Calculated properties

crystal  space group  case  theory  result
trigonal BaAlSiH  P3m1, no. 156  -  r2SCAN  ρ 3.78 g/cm^3; energy relative to competing phases -75 meV/atom; E_coh 3.70 eV/atom
triclinic TaC2O6  P-1, no. 2  -  r2SCAN+rVV10  net magnetization 0.0 μB per atom
Ba2Sr6Ca  C2/m  -  r2SCAN  E_coh 1.86 eV/atom; ρ 2.75 g/cm^3
monoclinic La8Ru3Rh2  C2/m, no. 12  Mössbauer hyperfine parameters of 99Ru  r2SCAN  ⟨δ⟩ relative to Ru metal 0.23 mm/s